According to DFT (r2SCAN), strontium metavanadate (C222, no. 21) has an n-type DOS effective mass of 4.2 m₀, a NC (300 K) of 2.2e+20 cm⁻³, an energy separation to the next conduction band of 0.05 eV, a hole eff. mass of 7.0 m₀, a m*_DOS,h of 5.5 m₀ and an effective density of states at the valence band edge at room temperature of 3.3e+20 cm⁻³.
According to r2SCAN+rVV10, Ag3(AsF6)I2 (C2/m, no. 12) has an n-type DOS effective mass of 0.39 m₀, a NC (300 K) of 6.2e+18 cm⁻³, an energy separation to the next conduction band of 1.87 eV, a hole eff. mass of 0.80 m₀, a m*_DOS,h of 1.3 m₀ and an effective density of states at the valence band edge at room temperature of 3.6e+19 cm⁻³.
According to r2SCAN+U, KFe(SO4)2·H2O (P21/m) has an n-type DOS effective mass of 36 m₀, a NC (300 K) of 5.5e+21 cm⁻³, an energy difference from the first conduction band to the next with the same spin of 0.01 eV, a hole eff. mass of 23 m₀, a m*_DOS,h of 13 m₀ and an effective density of states at the valence band edge at room temperature of 1.2e+21 cm⁻³.
According to r2SCAN+rVV10, LiTl2AgTe2 (Ibam, no. 72) has an n-type DOS effective mass of 0.53 m₀, a NC (300 K) of 9.7e+18 cm⁻³, an energy separation to the next conduction band of 0.83 eV, a hole eff. mass of 0.51 m₀, a m*_DOS,h of 2.2 m₀ and an effective density of states at the valence band edge at room temperature of 8.1e+19 cm⁻³.
At the DFT (r2SCAN) level, Sc2Pt2SbAs (Pm, no. 6) shows an n-type DOS effective mass of 0.059 m₀, a NC (300 K) of 3.6e+17 cm⁻³, an energy separation to the next conduction band of 0.54 eV, a hole eff. mass of 0.33 m₀, a m*_DOS,h of 0.91 m₀ and an effective density of states at the valence band edge at room temperature of 2.2e+19 cm⁻³.
According to r2SCAN+rVV10, C11H16ClN5O2 (Cc, no. 9) has an n-type DOS effective mass of 16 m₀, a NC (300 K) of 1.6e+21 cm⁻³, an energy separation to the next conduction band of 0.00 eV, a hole eff. mass of 3.8 m₀, a m*_DOS,h of 5.5 m₀ and an effective density of states at the valence band edge at room temperature of 3.3e+20 cm⁻³.
At the DFT (r2SCAN) level, chalcopyrite copper iron disulfide shows an n-type DOS effective mass of 1.8 m₀, a NC (300 K) of 6.3e+19 cm⁻³, an energy difference from the first conduction band to the next with the same spin of 0.13 eV, a hole eff. mass of 1.1 m₀, a m*_DOS,h of 1.9 m₀ and an effective density of states at the valence band edge at room temperature of 6.5e+19 cm⁻³.
At the DFT (r2SCAN) level, PbCuSF (P4/nmm, no. 129) shows an n-type DOS effective mass of 0.96 m₀, a NC (300 K) of 2.4e+19 cm⁻³, an energy separation to the next conduction band of 0.83 eV, a hole eff. mass of 1.3 m₀, a m*_DOS,h of 6.4 m₀ and an effective density of states at the valence band edge at room temperature of 4e+20 cm⁻³.
According to DFT (r2SCAN), Sr2NpHfO6 (C2/m, no. 12) has an n-type DOS effective mass of 33 m₀, a NC (300 K) of 4.9e+21 cm⁻³, an energy difference from the first conduction band to the next with the same spin of 0.17 eV, a hole eff. mass of 20 m₀, a m*_DOS,h of 20 m₀ and an effective density of states at the valence band edge at room temperature of 2.2e+21 cm⁻³.
At the r2SCAN+rVV10 level, SrPb2SnCl8 (Pmmm) shows an n-type DOS effective mass of 0.49 m₀, a NC (300 K) of 8.7e+18 cm⁻³, an energy separation to the next conduction band of 0.50 eV, a hole eff. mass of 2.6 m₀, a m*_DOS,h of 3.5 m₀ and an effective density of states at the valence band edge at room temperature of 1.6e+20 cm⁻³.
According to r2SCAN+rVV10, BaSc2Se4 (Cmcm, no. 63) has an n-type DOS effective mass of 0.60 m₀, a NC (300 K) of 1.2e+19 cm⁻³, an energy separation to the next conduction band of 0.18 eV, a hole eff. mass of 0.79 m₀, a m*_DOS,h of 0.96 m₀ and an effective density of states at the valence band edge at room temperature of 2.3e+19 cm⁻³.
At the DFT (r2SCAN) level, Sr2UN3 (Fddd) shows an n-type DOS effective mass of 1.2 m₀, a NC (300 K) of 3.3e+19 cm⁻³, an energy difference from the first conduction band to the next with the same spin of 0.00 eV, a m*_DOS,h of 31 m₀, an effective density of states at the valence band edge at room temperature of 4.4e+21 cm⁻³ and an energy offset ΔE to the next same-spin valence band of 0.00 eV.